{"compound": "Zn₃Pd₂Mg", "space_group": "P6/mmm", "method": "vdW-DF-C09", "cell volume V [Å³]": 94.00, "number of formula units Z": 1, "volume per atom [Å³]": 15.67}
{"compound": "In₇PAs₄Sb₂", "space_group": "R3m", "method": "PBEsol", "volume of the unit cell (hexagonal axes) [Å³]": 1241, "number of formula units Z": 3, "volume per atom [Å³]": 29.55}